Simulation summary

compound & symmetry & functional & result \\
\hline
MgZn$_{3}$S$_{3}$Te & P3m1 & DFT (PBEsol) & unit cell volume (16 atoms) 354.7 Å³; volume per atom 22.17 Å³ \\
Pd3In & P63/mmc & DFT (r2SCAN) & unit cell volume (Z = 2) 128.1 Å³; volume per atom 16.01 Å³ \\
ScInGa$_{2}$O$_{6}$ & Imm2 & DFT (r2SCAN) & cell volume 450.8 Å³; number of atoms in the cell 40 \\
SrPa$_{2}$O$_{6}$ & P-3m1 & hybrid DFT (HSE06) & cell volume V (9 atoms) 124.7 Å³ \\